First-principles data

formula; symmetry; case; theory; remark; result
YRuB2; No. 62; -; r2SCAN; -; bulk modulus B 191 GPa
ordered In0.5Al0.5P0.5Sb0.5; No. 160; +2.4% [1-100] uniaxial strain; SOGGA; -; V/N 27.1 Å³/atom
NiTi2S4; No. 12; -; r2SCAN; -; "phonon cutoff frequency 399 cm^-1; ⟨ωph⟩ 233 cm^-1; first-moment Debye temperature 447 K; largest frequency gap in the phonon band structure 28 cm^-1; zero-point vibrational energy (ZPVE) 43.4 meV atom⁻¹; specific heat at constant volume at 298 K 0.550 J/(g K)"
film of tetragonal Hf5Te4(110) on tetragonal LaSF(001); -; -; r²SCAN+rVV10; this method failed a lab check: work of separation; work of separation W_sep 0.72 J/m^2
La4Au3Ge; No. 25; -; WC; -; V/N 26.7 Å³/atom
MnSc2UO8; No. 65; -; r²SCAN+U; -; energy separation to the next valence band of the same spin 0.09 eV
LaYPd2; No. 225; -; PBEsol; -; V/N 22.3 Å³/atom
Hf3Si; No. 221; -; r2SCAN; -; "colour parameter L* 82; CIELAB a* 0.00; yellowness (b*) 9; C*ab 9"
Zn2Au10Ga9Sb9; P3; far pair; PET-MAD-S 1.6 (machine-learned potential); -; defect pairing energy (negative when pairing is favourable) -0.147 eV
KMg4PAs2; No. 123; -; PBEsol; -; wavenumber of the lowest-lying optical phonon at the Brillouin zone centre (negative if imaginary) 47.81 cm^-1
half-Heusler LiGaSi; -; at T = 600 K; r2SCAN; -; "third-order anharmonic force in classically sampled thermal configurations as a percent of the harmonic force 25; percent of heat-carrying phonon scattering due to four-phonon processes 25; 100 × κC/(κP + κC) 4"
CaCu3Mn2Ru2O12; No. 12; Mössbauer hyperfine parameters of 99Ru; r2SCAN; -; "Ru isomer shift δ (vs. Ru metal) -0.12 mm/s; Ru quadrupole coupling constant -0.28 mm/s; Vzz at the Ru nucleus -3.58 ×10²¹ V/m²; η of the EFG at Ru 0.86"
K3Y2SbTe6; C2/m; -; r²SCAN+rVV10; -; "3p orbital population per K atom (occupied states) 6.0; occupied K 3p band centre relative to the VBM -13.74 eV; 4d orbital population per Y atom (occupied states) 1.8; 5s orbital population per Sb atom (occupied states) 2.0; occupied Sb 5s band centre relative to the VBM -8.18 eV; 5p orbital population per Sb atom (occupied states) 2.5"
HoRu2Si2; No. 139; -; r2SCAN; -; "elastic modulus c11 290 GPa; elastic modulus c12 129 GPa; elastic modulus c13 104 GPa; elastic modulus c33 246 GPa; elastic modulus c44 76.0 GPa; elastic modulus c66 127 GPa"
Fe3Ni12Ru; P4/mmm; -; r2SCAN; -; "magnetisation μ0M 1.34 T; spin polarization at the Fermi level -54 %"
La2FeIrPd2Sb4; No. 99; (1,1) superlattice; r2SCAN; -; "ρ 9.351 g/cm^3; average distance from each atom to its closest neighbor 2.742 Å; lattice parameter a 4.598 Å; c 10.30 Å; mean Ir–neighbor distance (5 nearest neighbors) 2.628 Å; mean Fe–neighbor distance (5 nearest neighbors) 2.517 Å"